{"formula": "ZnBiCsF6", "sg": "No. 163", "xc": "r2SCAN", "formation enthalpy [eV per atom]": -2.65}